Simulation summary

formula	space group	system	theory	remark	result
parawollastonite (CaSiO3)	P21/c, monoclinic	self-trapped hole polaron	DFT (r2SCAN)	-	self-trapping energy E_ST 1.19 eV; height of the level above the top of the valence band 2.63 eV; structural distortion energy ΔE_dist 1.44 eV; hopping barrier 0.49 eV
Tl4YCl7	C2/m	-	r2SCAN+rVV10 shifted to the HSE06 gap	-	refractive index at 589 nm at 23° to the c axis 2.01; n_b(589 nm) 2.05; index of refraction at 38° to the a-axis for a wavelength of 589 nm 2.10
Cu13O7 (001) surface	C2/m, monoclinic	-	r2SCAN+U+rVV10	-	work function 5.65 eV
TaRhSi	Pnma, orthorhombic	electrons as charge carriers	HSE06+SOC	-	S at carrier concentration 1e+18 cm⁻³ and T = 600 K 7 uV/K; S at carrier concentration 1e+19 cm⁻³ and T = 600 K 7 uV/K; S at carrier concentration 1e+20 cm⁻³ and T = 600 K 5 uV/K; S at carrier concentration 1e+21 cm⁻³ and T = 600 K -14 uV/K
Li5Cr2O8	P-1, triclinic	-	r2SCAN+U	-	volume per atom 11.6 Å³/atom
NaMoP2O7	P21/c	-	r2SCAN+U	-	molybdenum 4d occupation number per atom 4.0; normalized first moment of the occupied Mo 4d projected density of states about the VBM -2.53 eV; phosphorus 3p occupation number per atom 1.1; normalized first moment of the occupied P 3p projected density of states about the VBM -6.60 eV; oxygen 2p occupation number per atom 5.0; normalized first moment of the occupied O 2p projected density of states about the VBM -4.28 eV
EuPtAs (001) surface	I41md, tetragonal	outermost layer Pt, subsurface Eu	DFT (r2SCAN)	-	work function 3.92 eV
monoclinic GeAs	C2/m, monoclinic	-	rev-vdW-DF2	-	volume per atom 23.7 Å³/atom
CsSr2Cl5	Immm, orthorhombic	absolute temperature 300 K	r2SCAN+rVV10	-	ω at 50% κ_ph accumulation (100 nm grains) 57 cm-1; ω at 90% κ_ph accumulation (100 nm grains) 154 cm-1
SnGeSe2	Pmc21, orthorhombic	-	r2SCAN+rVV10	-	average phonon frequency of the Sn atoms 90 cm-1; average phonon frequency of the Ge atoms 129 cm-1; average phonon frequency of the Se atoms 129 cm-1
Ca2IrP2	C2/m, monoclinic	-	DFT (r2SCAN)	-	elastic constant C44 44.2 GPa; elastic constant C55 51.1 GPa; elastic constant C66 38.8 GPa; elastic constant C15 -20.5 GPa; elastic constant C25 -1.2 GPa; elastic constant C35 -11.2 GPa
α-Pt2Si(101) on top of cubic HfO2(111)	-	-	r2SCAN+rVV10	-	closest atomic contact across the interface 2.25 Å; interface dipole potential 0.47 eV
EuMoO4	I41/a	-	DFT (r2SCAN)	-	net magnetic moment μ 1.17 μ_B/atom
monoclinic Ba2ZnO3(010)/tetragonal InGaAs2(100) [zincblende (110)] heterostructure	-	-	r2SCAN+rVV10 with HSE06 band edges	-	valence band lineup (Ba2ZnO3 measured from InGaAs2) -0.72 eV; conduction band lineup (Ba2ZnO3 measured from InGaAs2) 3.19 eV
In(101) on ZrO2(001) (tetragonal zirconia structure)	-	-	r2SCAN+rVV10	this method failed a lab check: a work of adhesion's change between two substrates	W_sep 0.500 J/m^2; W_adh (upper limit 2 × metal surface energy) 0.497 J/m^2; Young contact angle θ_Y 92.1 deg
AgPd(SO4)2	C2/m, monoclinic	absolute temperature 300 K	DFT (r2SCAN)	-	90% thermal conductivity accumulation frequency 216 cm-1